According to r2SCAN meta-GGA, B2 ZrPt has a ratio of the second-greatest to the greatest of the three principal plasma energies of 1.

At the r2SCAN meta-GGA level, antiperovskite Sc3InC in Pm-3m (remark: only rough, in a semimetal) shows a ratio of the second-greatest to the greatest of the three principal plasma energies of 1.

At the r2SCAN meta-GGA level, Ba1 Pt1 Sr1 in F-43m, cubic shows a ratio of the second-greatest to the greatest of the three principal plasma energies of 1, a mean ε2 of the transitions between bands from 800 to 2500 nm of 29.7, a mean absorption of a small sphere in water from 700 to 1350 nm of 5.6 μm² per μm³ and a mean absorption of a small sphere in water from 400 to 700 nm of 35.2 μm² per μm³.

According to r2SCAN meta-GGA, ordered Ba0.5Sr0.5Si2 in P6/mmm, hexagonal has a ratio of the second-greatest to the greatest of the three principal plasma energies of 1.